First-principles data

| Compound | Symmetry | Theory | Result |
|---|---|---|---|
| Ra2GdMoO6 | I4/mmm | r2SCAN+U | volume of the conventional unit cell 313.0 Å³; number of formula units Z 2 |
| orthorhombic AgPt₁₄Sb | Cmmm | r²SCAN | conventional cell volume (32 atoms) 507.2 Å³ |
| cubic Co₇Hf₄Ge₆ | Im-3m | PBE | unit-cell volume (34 atoms) 481.4 Å³ |
| rhombohedral SnHf₂P | R3m | r²SCAN | unit cell volume (hexagonal axes, 12 atoms) 245.0 Å³ |
| Rh2As2SeS | Pm | PBEsol | cell volume (6 atoms) 103.1 Å³ |
| monoclinic GaTe | C2/m | r2SCAN+rVV10 | unit-cell volume (24 atoms) 730.8 Å³; volume per atom 30.45 Å³ |
| cubic NbYBa₂O₆ | Fm-3m | HSE06 | unit cell volume (40 atoms) 600.0 Å³ |
| monoclinic NbTaAsP | Pc | OFR2 | unit-cell volume 131.9 Å³; number of formula units Z 2 |
| monoclinic EuCaN₂ | C2/m | r2SCAN+rVV10 | volume of the conventional unit cell 263.2 Å³; number of atoms in the cell 16 |
| cubic Ni₂CoFe | F-43m | EAM (force field) | volume of the unit cell (Z = 4) 180.9 Å³ |
| trigonal Hg₃Cd₃S₄Se₂ | P3m1 | PET-OMAD-S+D3(BJ) (machine-learned potential) | unit cell volume 304.1 Å³; number of atoms in the cell 12 |
| monoclinic GdKSiTe₄ | P2₁ | r2SCAN+rVV10 | unit cell volume 481.2 Å³; number of formula units Z 2 |